crystal & symmetry & system & method & remark & result \\
\hline
lanthanum nickel oxide La$_2$NiO$_4$ & Cmce, orthorhombic & O 1s level, reference: IrO2, in space group 136 & r2SCAN & - & BE relative to the VBM 529.13 eV; XPS chemical shift -0.87 eV; initial-state core-level shift -1.97 eV; screening contribution to ΔE$_B$ 1.09 eV \\
BaScAgS2Se & Cmcm & Cd substituting for Ag, 1 in 6 & HSE06 & doubtful: it includes the strain energy of another functional's geometry & ΔE$_{sub}$ 0.8 eV \\
hafnium zirconium silicide HfZr$_2$Si$_2$ & P4/mbm, tetragonal & (110) surface, terminated by Zr over 2 Hf and, on the other side, terminated by Si over Zr$_2$Si$_2$ & r2SCAN & - & surface energy averaged over both terminations 2.32 J m⁻²; half the trace of the mean surface stress tensor (tensile positive) 2.0 N/m \\
A-type La$_2$O$_3$ & - & germanium dopant on a lanthanum site next to a hafnium dopant on a lanthanum site (GeLa–HfLa) & r2SCAN & - & E$_b$ (> 0 is attractive) for Ge$_{\mathrm{La}}^{1+}$ + Hf$_{\mathrm{La}}^{1+}$ ⇌ (Ge$_{\mathrm{La}}$–Hf$_{\mathrm{La}}$)$^{2+}$ 0.40 eV \\
Sr$_3$Ge$_2$P$_4$ & P2$_1$/c, monoclinic & at T = 300 K & r²SCAN+rVV10 & - & median heat-carrier MFP 67 nm; median group velocity of heat-carrying phonons 2.6 km s⁻¹; τ$_{median}$ of heat-conducting phonons 21 ps \\
magnesium cobalt iridium arsenide Mg$_2$CoIrAs$_2$ & Ibam, orthorhombic & - & r2SCAN & - & resistivity × MFP, worst axis 57.8 ×10⁻¹⁶ Ω m² \\
LiGaO2 & Pna21 & - & r²SCANh & - & magnetic moment 0.0 μB per atom \\
Sr2Pd4GaSn3 & P-4m2 & - & r2SCAN & - & E$_{form}$ -0.7 eV atom⁻¹ \\
platinum tin telluride PtSnTe & Pca2$_1$, orthorhombic & - & r2SCAN & doubtful: the average over energy may be far from the value at the Fermi level itself, and can even change the other way & density of states within about 0.4 eV of the Fermi energy 0.118 states/eV per atom \\
AgGa3As2Se2 & P-4m2 & - & AM05 & - & calculated VBM–CBM gap 0.0 eV \\
Cd$_7$Se$_5$Te$_2$ & R3m, rhombohedral & lithium dopant on a cadmium site (LiCd) (site 7 of 7), 1/21 substitution & PBEsol & - & ΔE$_{sub}$ -0.3 eV \\
K2RuF8 & C2/m & - & r²SCAN shifted to the HSE06 gap & - & refractive index for 589 nm light polarised parallel to the b-axis 1.51; n (λ = 589 nm, E at 21° to a) 1.54; principal refractive index at 589 nm (axis inclined 45° to c) 1.66 \\